Computed values

cubic YZrAl$_{4}$ (F$\bar{4}$3m); DFT (LDA); volume: 18 Å³ per atom
Eu3Al2Ge4 (C2/m); DFT-r2SCAN; volume: 23 Å³ per atom
hexagonal Ti$_{4}$ZnC$_{2}$As (P$\bar{6}$m2); DFT-r2SCAN; volume: 14 Å³ per atom
monoclinic Cu$_{5}$InO$_{4}$ (P2$_{1}$/c); DFT-r2SCAN; volume: 13 Å³ per atom
Ca$_{3}$Ge$_{0.619}$Sn$_{0.381}$O (Pm$\bar{3}$m), substitutionally disordered alloy; DFT-r2SCAN; volume: 21 Å³ per atom
tetragonal Ag$_{2}$AlGeSe$_{4}$ (I$\bar{4}$); r²SCAN+rVV10; volume: 25 Å³ per atom
monoclinic AgGaSe$_{2}$O$_{8}$ (C2/m); HSE12s; volume: 14 Å³ per atom
SrHoSi4N7 (P63mc); DFT-r2SCAN; volume: 12 Å³ per atom